LiRuIrSi in F-43m, #216
functional: r2SCAN
cell volume (16 atoms): 191.5 Å³

Rh4Cu3Ag2 in Imm2
functional: PBEsol
unit cell volume (Z = 2): 244.1 Å³

CaZn3O4 in Pm, #6
functional: PBE
cell volume (8 atoms): 108.3 Å³
volume per atom: 13.53 Å³

Fe2CoGe in P4/nmm, #129
functional: r2SCAN
volume of the conventional unit cell: 92.88 Å³
number of formula units Z: 2